First-principles data

Compound & Symmetry & Method & Result \\
\hline
NbCo4Zn & F-43m & r2SCAN meta-GGA & D(EF) 1.14 per eV per atom \\
Sr3Ni2Cu2P4 & P-3m1 & HSE06 hybrid DFT & calculated bandgap energy 0.0 eV \\